rhombohedral nickel thiophosphate (NiPS₃) [R3̄, No. 148]
functional: r2SCAN+rVV10
lattice vibrational free energy at 50 K: 50 meV per atom
lattice vibrational free energy at 100 K: 48 meV per atom
lattice vibrational free energy at 200 K: 36 meV per atom
lattice vibrational free energy at 298 K: 15 meV per atom
lattice vibrational free energy at 600 K: -89 meV per atom
lattice vibrational free energy at 1000 K: -284 meV per atom

rhombohedral CaO₆Sc₂Ti [R3, No. 146], V_{Ti} center
functional: r2SCAN with HSE06 band edges
E(4+/3+) - E_VBM: 0.56 eV
E_CBM - E(4+/3+): 4.65 eV
E(+/0) - E_VBM: 1.25 eV
E_CBM - E(+/0): 3.95 eV
E(3-/4-) - E_VBM: 2.20 eV
E_CBM - E(3-/4-): 3.01 eV